First-principles data

| formula | space group | system | theory | average isomer shift relative to InSb [mm/s] |
|---|---|---|---|---|
| PtNiLaSb2 | P4/nmm | 121Sb Mössbauer parameters | r²SCAN | 1.06 |
| Ca2NiPd3Sb4 | P-4m2 | 121Sb Mössbauer spectrum | r²SCAN | 0.40 |
| CaLa3Sb4 | Pm-3m | 121Sb Mössbauer spectrum | r²SCAN+rVV10 | 0.78 |
| Mg5EuSb4 | P-3m1 | 121Sb Mössbauer parameters | r²SCAN+rVV10 | 1.42 |
| La3Sb2O | Pnma | 121Sb Mössbauer parameters | r²SCAN+rVV10 | 1.29 |
| Sb2O8STe | P-1 | 121Sb Mössbauer parameters | r²SCAN | -5.17 |
| BaSb3 | C2/m | 121Sb Mössbauer parameters | r²SCAN+rVV10 | -1.15 |